DFT results

Mg3MnN3 in P3, No. 143, neutral Mg on the Mn site (Mg_{Mn}), 42-atom supercell by N12-SX → calculated largest Eg near the Fermi energy 1.613 eV, calculated gap between the highest occupied and lowest unoccupied levels 0.000 eV, net magnetic moment of the simulation cell (spin only) 1 μB, highest spin moment of any atom 1.717 μB
calcium nitride chloride in P6_3/mmc, No. 194, neutral N vacancy (V_{N}), 32-atom supercell by r2SCAN+D4 → calculated largest Eg near the Fermi energy 1.365 eV, calculated gap between the highest occupied and lowest unoccupied levels 0.000 eV